We ran DFT (PBEsol) on Au8Zn2Tl in C2/m and found that its average distance from the Tl site to its 12 nearest neighbors is 3.183 Å.